1. Sc4AlAs3Se3 (Pmm2): rMS-RPBEl cell volume V 329.6 Å³, number of atoms in the cell 11, volume per atom 29.97 Å³
2. KCr2F6 (No. 99): r²SCAN+U cell volume V 127.4 Å³, number of formula units Z 1
3. Ge2BiSbTe5 (R3m): DFT (LDA) cell volume V (hexagonal axes) 804.3 Å³, number of atoms in the cell 27
4. CaRh2Zn3 (No. 191): DFT-r2SCAN cell volume V (Z = 3) 304.2 Å³